Computed values

Calculations on La2Ag3Ga (Pmm2, no. 25) with r²SCAN yield an E_hull of 23 meV/atom, a cohesive energy (E_coh) of 3.63 eV per atom, a DOS at the Fermi level of 0.65 per eV per atom, a γ_band of 9.24 mJ/(mol K²) and a calculated density of 7.64 g cm⁻³.

With r²SCAN, we obtain for Y5Ir4Cu (P4/mmm, no. 123) an E_hull of 30 meV/atom, a cohesive energy (E_coh) of 6.05 eV per atom, a DOS at the Fermi level of 0.34 per eV per atom, a γ_band of 7.9 mJ/(mol K²), a calculated density of 10.51 g cm⁻³ and a formation energy E_f calculated with spin–orbit coupling (SOC) of -0.731 eV per atom.

Calculations on MnScBr6 (C2/m, no. 12) with r2SCAN+U+rVV10 yield an E_hull of 102 meV/atom, a DOS at the Fermi level of 0.31 per eV per atom, a γ_band of 5.76 mJ/(mol K²) and a calculated density of 4.28 g cm⁻³.

Calculations on LaMgPd2Zn2 (P-3m1) with r²SCAN yield an E_hull of 23 meV/atom, a cohesive energy (E_coh) of 3.43 eV per atom, a DOS at the Fermi level of 0.40 per eV per atom, a γ_band of 5.70 mJ/(mol K²) and a calculated density of 7.23 g cm⁻³.